DFT results

Task: estimate the r²SCAN result for orthorhombic V<sub>6</sub>SnSb (space group No. 38).
Answer: distance to the convex hull 74 meV per atom, cohesive energy per atom 4.37 eV per atom, total DOS at the Fermi energy 0.65 per eV per atom, Sommerfeld constant without mass enhancement 12.24 mJ/(mol K²), mass density 7.30 g/cm^3 and formation enthalpy with spin-orbit coupling -0.138 eV per atom

Q: What does r²SCAN give for orthorhombic SrCaSn<sub>3</sub> (space group No. 63)?
A: The distance to the convex hull is 70 meV per atom, the cohesive energy per atom is 3.32 eV per atom, the total DOS at the Fermi energy is 0.28 per eV per atom, the Sommerfeld constant without mass enhancement is 3.35 mJ/(mol K²), the mass density is 4.95 g/cm^3 and the formation enthalpy with spin-orbit coupling is -0.594 eV per atom.